{"compound": "Sc2Rh5GeSi2", "space_group": "P4/mbm", "method": "r2SCAN", "convex hull distance ΔE_hull [meV per atom]": 74, "E_coh [eV per atom]": 5.81, "N(EF) [per eV per atom]": 0.42, "unenhanced Sommerfeld coefficient γ [mJ/(mol K²)]": 9.9, "density [g/cc]": 8.13}